## rhombohedral Rb$_{3}$CdInCl$_{6}$ (R$\bar{3}$c, No. 167)
r2SCAN+rVV10 results
volume of the conventional unit cell (hexagonal axes): 2004 Å³
number of atoms in the cell: 66

## monoclinic Zr$_{4}$Cu$_{2}$In$_{5}$ (P2/m, No. 10)
DFT-r2SCAN results
cell volume V (11 atoms): 224.8 Å³

## orthorhombic In$_{5}$PAs$_{2}$Sb$_{2}$ (Imm2, No. 44)
DFT-PBEsol results
volume of the unit cell: 599.7 Å³
number of formula units Z: 2

## Lu2AgCuTe4 (P3m1)
r2SCAN+rVV10 results
unit cell volume (Z = 1): 228.6 Å³
volume per atom: 28.57 Å³